Simulation summary

compound; space group; functional; result
SrGe5(P2Se6)3; Pc; r²SCAN+rVV10; "cell volume V 1534 Å³; number of formula units Z 2"
rock-salt CrN; Fm-3m; vdW-DF-cx; volume of the conventional unit cell (Z = 4) 67.84 Å³
LaCrSeO6; P-31c; r²SCAN+U; "unit-cell volume 225.5 Å³; number of atoms in the cell 18"
EuGeO6Te; #149; r2SCAN meta-GGA; unit cell volume (9 atoms) 120.3 Å³
C7Hf3Si4; #160; r²SCAN+rVV10+SOC; unit cell volume (hexagonal axes, Z = 3) 528.0 Å³
Ba3Ho2P4S16; #60; BLYP; unit cell volume (Z = 4) 2781 Å³
Al2RhRu2Ti; #99; r2SCAN meta-GGA; volume of the unit cell (Z = 1) 82.09 Å³
AuFeF4; I4/mcm; PBE+U; volume of the unit cell (24 atoms) 300.7 Å³
ordered Ga0.375Al0.625; #65; r2SCAN meta-GGA; "unit cell volume (16 atoms) 262.3 Å³; volume per atom 16.39 Å³"
GeHf2Si; #47; MACE-MPA-0 (machine-learned potential); "volume of the unit cell 73.82 Å³; number of formula units Z 1"
ZnLaAg2; R-3m; DFT (PBEsol); "unit cell volume (hexagonal axes) 261.7 Å³; number of formula units Z 3"
BaSc2O4; C2/c; r2SCAN meta-GGA; "conventional cell volume 1174 Å³; number of formula units Z 12"
BiGeO5Sc; #15; r2SCAN meta-GGA; "unit cell volume 424.3 Å³; number of formula units Z 4; volume per atom 13.26 Å³"
FGeNdRu; #129; r2SCAN meta-GGA; "conventional cell volume 139.3 Å³; number of formula units Z 2; volume per atom 17.41 Å³"
Cu4LaPt; #216; PET-OMat-S (machine-learned potential); "conventional cell volume 374.6 Å³; number of formula units Z 4"
AlHfZr6; #187; MACE-MPA-0 (machine-learned potential); "unit cell volume 176.9 Å³; number of formula units Z 1"